Simulation summary

Q: What does r2SCAN + SOC give for Cs3 S6 Sc1 Y2 (C2/m)?
A: The spin-orbit split-off energy is 0.11 eV, the valence-band spin splitting is 0.00 meV, the VB spin-splitting coefficient α is 0.00 eV Å, the spin splitting ΔCB is 0.00 meV and the conduction-band spin-splitting coefficient α is 0.00 eV Å.

Q: What does r2SCAN + SOC give for As3 Cs1 Hg2 Mg2 (P-4m2)?
A: The spin-orbit split-off energy is 0.21 eV, the valence-band spin splitting is 10 meV, the VB spin-splitting coefficient α is 0.54 eV Å, the spin splitting ΔCB is 0.00 meV and the conduction-band spin-splitting coefficient α is 0.22 eV Å.

Task: estimate the r2SCAN + SOC result for Cs1 La1 Te2 (R-3m).
Answer: spin-orbit split-off energy 0.79 eV, valence-band spin splitting 0.00 meV, VB spin-splitting coefficient α 0.00 eV Å, spin splitting ΔCB 0.00 meV and conduction-band spin-splitting coefficient α 0.00 eV Å